Q: What does BLYP give for Th$_7$Rh$_3$ (#186)?
A: The unit cell volume (20 atoms) is 586.0 Å³.

Task: estimate the GGA-PBEsol result for PdNi$_5$ (#164).
Answer: unit cell volume 67.44 Å³, number of formula units Z 1 and volume per atom 11.24 Å³